[r2SCAN+rVV10 with HSE06 band edges] P63/mmc Be(10-11) on I41/amd SrCu2O2(100) (remark: this method failed a lab check: a barrier's change between two metals on one substrate): electron barrier = 2.16 eV, hole barrier = 0.929 eV
[r2SCAN with HSE06 band edges] ZrNi2Ga contact on β-Ga2O3(100) (remark: this method failed its lab check): electron barrier = 0.11 eV, hole barrier = 4.07 eV